DFT results

At the r2SCAN+rVV10 shifted to the HSE06 gap level, Cd3AsCl3 [Pnma, No. 62] shows a long-wavelength refractive index of 2.17, a high-frequency relative permittivity of 4.72, an index of refraction at 589 nm of 2.30, a birefringence in the long-wavelength limit of 0.054, a birefringence value (Δn) at λ = 589 nm of 0.050 and a direct absorption edge (α = 1 μm⁻¹) of 2.71 eV. According to r2SCAN, Mg2RhAu5 [Pbam, No. 55] has an absorptive part of the interband relative permittivity at 0.5 eV of 37, an absorptive part of the interband relative permittivity at 0.75 eV of 71, an absorptive part of the interband relative permittivity at 1 eV of 72, an absorptive part of the interband relative permittivity at 1.25 eV of 42, an absorptive part of the interband relative permittivity at 1.5 eV of 28 and an absorptive part of the interband relative permittivity at 2 eV of 22. According to r2SCAN0, Ba2ZnSi2O7 [C2/c, No. 15] has a static dielectric constant of 8.6. In the lab, it shows a static permittivity of 7.5 (ceramic, microwave frequency). At the isotropic Eliashberg theory in r2SCAN level, ordered TbSe0.5S0.5 [I41/amd, No. 141] shows a superconducting critical temperature Tc from the isotropic Eliashberg equations of 4.6 K. According to PBEsol, a neutral Fe vacancy in MnFe2Ni [I4/mmm] (36-atom cell) (remark: doubtful) has a DOS near EF (about ±0.4 eV) of 1.006 states/eV per atom, a spin polarisation near the Fermi level of -23.93 %, a total magnetic moment per cell of 14.65 μ_B and a largest local spin magnetic moment μ_spin of 2.449 μ_B. At the rev-vdW-DF2 level, Ge4SSeTe2 [R3m, No. 160] shows a lowest optical-branch frequency at the BZ center (negative for an imaginary mode) of 44.86 cm⁻¹. According to r2SCAN, Sc4AuIn3 [P4/mmm, No. 123] has a magnetic moment of 0.00 μ_B/atom. According to r2SCAN+rVV10, NaNbS6 [Cc, No. 9] has a volumetric mass density of 2.99 g/cm^3, a decomposition energy ΔEd (compound minus competing phases) of 100 meV atom⁻¹ and a cohesive energy (E_coh) of 3.98 eV atom⁻¹. At the r2SCAN level, Ca2PO3N [Pnma, No. 62] shows a mean Bader atomic volume of calcium of 11.9 Å^3, a mean Bader atomic volume of phosphorus of 3.0 Å^3, a mean Bader atomic volume of oxygen of 14.1 Å^3 and a mean Bader atomic volume of nitrogen of 17.1 Å^3. At the r2SCAN level, TaNb2Rh [Ama2, No. 40] shows a K0 of 222 GPa. At the r2SCAN level, ordered LaSn2.5Ge0.5 [I4mm, No. 107] shows an electron occupation of the 5p subshell per tin atom of 2.4, an EF-referenced center of mass of the occupied Sn 5p partial DOS of -2.83 eV, an electron occupation of the 4s subshell per germanium atom of 1.6, an EF-referenced center of mass of the occupied Ge 4s partial DOS of -8.08 eV, an electron occupation of the 4p subshell per germanium atom of 2.5 and an EF-referenced center of mass of the occupied Ge 4p partial DOS of -2.66 eV. According to r2SCAN, hannebachite (Ca2(SO3)2·H2O) has a ∂Eg/∂p of 14.5 meV/GPa, a theoretical volumetric deformation potential of the energy gap of -0.80 eV, a theoretical volume deformation potential of the minimum direct band gap of -0.96 eV and a hydrostatic bulk modulus of 55.1 GPa. According to r2SCAN, Ca6Au2P [P21/c, No. 14] has a Fermi-level density of states g(EF) in the presence of SOC of 0.50 per eV per atom. At the r2SCAN+U+rVV10 level, NaTlMnCl4 [P21/m, No. 11] shows a mean Bader atomic volume of sodium of 9.8 Å^3, a mean Bader atomic volume of thallium of 31.5 Å^3, a mean Bader atomic volume of manganese of 13.2 Å^3 and a mean Bader atomic volume of chlorine of 33.3 Å^3. According to HSE06 + spin-orbit coupling, conduction-band electrons in Na3MoO3F3 [R3, No. 146] has a largest ratio of power factor to scattering time at 300 K of 5.9 ×10¹⁰ W/(m K² s), a largest ratio of power factor to scattering time at 600 K of 9.2 ×10¹⁰ W/(m K² s) and a largest ratio of power factor to scattering time at 900 K of 8.9 ×10¹⁰ W/(m K² s). According to r2SCAN, Sc4MgZnGa2 [R-3m, No. 166] has an average interband contribution to Im(ε) in the 800–2500 nm range of 21. According to r2SCAN+rVV10, IrSbSe4 [C2/m, No. 12] has a √⟨u_a²⟩ of Ir at 298 K of 0.090 angstrom, an rms displacement of Ir along the b axis at 298 K of 0.061 angstrom, an rms displacement of Ir along c at 298 K of 0.063 angstrom, a √⟨u_a²⟩ of Sb at 298 K of 0.104 angstrom, an rms displacement of Sb along the b axis at 298 K of 0.074 angstrom and an rms displacement of Sb along c at 298 K of 0.072 angstrom. According to r2SCAN+rVV10, YI2F [Immm, No. 71] has a main component Vzz of the EFG tensor at Y of -11.7 ×10²¹ V/m², an asymmetry parameter η of the Y EFG tensor of 0.02, a main component Vzz of the EFG tensor at I of -19.6 ×10²¹ V/m², an asymmetry parameter η of the I EFG tensor of 0.11, a modulus of the iodine nuclear quadrupole coupling e²Qq/h of 326 MHz and a highest pure quadrupole resonance frequency of iodine of 97.7 MHz. According to LAK, As substituting for Te (next to 3 Ge) in Ge2Bi2S2Te3 [R3m] (16.7% As) has a theoretical HOMO-LUMO energy gap ΔEHL of 0.000 eV. At the r2SCAN level, rhombohedral CuTi2S4 shows a shear modulus of 47 GPa. According to r2SCANh, In [I4/mmm] (remark: from a calculation that gave no moduli) has an elastic constant C11 of 50.9 GPa, an elastic constant C12 of 36.7 GPa, an elastic constant C13 of 44.8 GPa, an elastic constant C33 of 41.4 GPa, an elastic constant C44 of 5.4 GPa and an elastic constant C66 of 6.5 GPa. Experimentally, it has a C11 of 44.5 GPa (single crystal, 293 K), a C12 of 39.5 GPa (single crystal, 293 K), a C13 of 41.51 GPa (bct, single crystal, 300 K), a C33 of 45.2 GPa (body-centered tetragonal, single crystal, 298 K, adiabatic), a C44 of 6.51 GPa (tetragonal, single crystal) and a C66 of 12.2 GPa (tetragonal, single crystal, 300 K, adiabatic). At the r2SCAN+U level, TiV3O9 [Cc, No. 9] (remark: the magnetic order is undecided) shows a magnetic moment of 0.08 μ_B/atom. At the r2SCAN level, Ti4NbIr3 [Pmmm, No. 47] shows a N(EF) of 0.59 per eV per atom. According to HSE06+D3(BJ), V2S3Se [Pm] (remark: doubtful) has a theoretical bandgap energy of 0.48 eV.